Simulation summary

| crystal | symmetry | system | functional | result |
|---|---|---|---|---|
| Ag2CuAlF6 | C2/m | - | r2SCAN shifted to the HSE06 gap | refractive index extrapolated to infinite wavelength 1.76; optical permittivity ε_opt 3.11; refractive index at 589 nm 1.84; birefringence in the long-wavelength limit 0.244; birefringence value (Δn) at λ = 589 nm 0.344; Abbe number V_d 12 |
| 4H-SiC | - | Cr at an interstitial site | DD-RSH-CAM | trap level E_t − E_v (+3/+2) 0.88 eV; trap depth E_c − E_t (+3/+2) 2.48 eV; trap level E_t − E_v (+2/+1) 1.56 eV; trap depth E_c − E_t (+2/+1) 1.79 eV; trap depth E_c − E_t (+1/0) 0.47 eV |
| YAgSeS | P2_1 | - | DFT-r2SCAN | theoretical lowest direct bandgap 1.43 eV |
| BaFe2P2(101) slab | I4/mmm | P-terminated, with Fe beneath | DFT-r2SCAN | work function 4.34 eV |
| CaAuAl6 | P4/mmm | - | DFT-r2SCAN | principal EFG component V_zz at the Ca site 1.17 ×10²¹ V/m²; Ca-site field-gradient asymmetry parameter 0.00; modulus of the calcium nuclear quadrupole coupling e²Qq/h 1.16 MHz; highest ν_NQR(Ca) 0.248 MHz |
| AuZnBi | R-3m | - | r2SCAN+rVV10 | ε_2 at 3 eV excluding the intraband (Drude) term 6.2; ε_2 at 5 eV excluding the intraband (Drude) term 4.1 |
| DySCl | P2_1/c | T = 300 K | DFT-r2SCAN | κ_ph ∥ a 2.0 W/m·K; κ_lat (b axis) 2.8 W/m·K; κ_L,c 3.2 W/m·K |
| BaTa2Se6 | P-31m | - | BLYP | lowest optical phonon frequency at Γ (imaginary shown as negative) -74.02 cm^-1 |
| Sc11Al2Ge8 | I4/mmm | - | DFT-r2SCAN | density of states at the Fermi level 0.59 per eV per atom |
| tetragonal Ba2MgSi2O7(100) slab | - | O-terminated, with Ba beneath, from the bulk band edges | DFT-HSE06 | valence band maximum below the vacuum level 7.52 eV |
| KMgHF2 | P4/mmm | - | r2SCAN+rVV10 | volumetric mass density 2.73 g/cm^3; decomposition energy (negative if stable) 17 meV atom⁻¹; cohesive energy 3.90 eV atom⁻¹ |
| Zr3Rh5Si2 | P4/mbm | - | DFT-r2SCAN | n(Zr 4d) per atom summed over filled states 2.9; occupied Zr 4d band center relative to the Fermi level -2.89 eV; n(Rh 4d) per atom summed over filled states 8.3; occupied Rh 4d band center relative to the Fermi level -3.32 eV; n(Si 3p) per atom summed over filled states 2.7; occupied Si 3p band center relative to the Fermi level -4.71 eV |